First-principles data

| Compound | Space group | Method | Electron effective mass m* [m_0] |
|---|---|---|---|
| K2H6SiO6 | R-3 | mBJ | 0.53 |